DFT results

r2SCAN run on Mg2(PO4)Cl (space group Pna2_1) finished: mean electron effective mass = 0.44 m_e
r2SCAN+rVV10 run on ZnTe0.622S0.378 (space group F-43m), random alloy finished: mean nearest neighbour distances (Zn–Te) = 2.61 Å, mean nearest neighbour distances (Zn–S) = 2.38 Å
r2SCAN run on Pd2PtZn8 (space group C2/m) finished: interband ε2 (0.5 eV) = 62, interband ε2 (0.75 eV) = 36, interband ε2 (1 eV) = 22, interband ε2 (1.25 eV) = 19, interband ε2 (1.5 eV) = 14, interband ε2 (2 eV) = 11
r2SCAN run on NpOs2 (space group Fd-3m), 189Os Mössbauer spectrum finished: isomer shift against a source of ¹⁸⁹Ir (Os) = -1.50 mm/s